Ga10AlSbP12 (space group P1, triclinic) by PET-OMAD-S (machine-learned potential) -> unit cell volume (24 atoms) 497.7 Å³
TiNb3Ru4 (space group P4/mmm, tetragonal) by r²SCAN -> unit cell volume 123.9 Å³, number of atoms in the cell 8
Ag2Zn3 (space group R-3m, rhombohedral) by MS-B86bl -> unit cell volume (hexagonal axes, Z = 3) 229.1 Å³
Cs4Mo3Re2O18 (space group C2/c, monoclinic) by r²SCAN -> unit cell volume (Z = 4) 2245 Å³
Co2IrAl (space group Immm, orthorhombic) by GGA-PBEsol -> unit cell volume (8 atoms) 96.65 Å³
Ba6Ca3Mg (space group P2_1/m, monoclinic) by r²SCAN -> unit cell volume (Z = 2) 1080 Å³
Zn4SSeTe2 (space group P3m1, trigonal) by DFT-LDA -> unit cell volume 193.6 Å³, number of atoms in the cell 8
Zn3BeSe4 (space group I-42m, tetragonal) by r2SCAN+rVV10 -> unit cell volume 335.2 Å³, number of formula units Z 2, volume per atom 20.95 Å³